Calculated properties

[r2SCAN] Cr6GaSi [Pm-3] (remark: With all its spins parallel, the crystal lies 53 meV per spin above this order in r2SCAN, which is far less than in the model. So its spins don't follow the model, and none of these values can be relied on): Curie–Weiss θ = -3430 K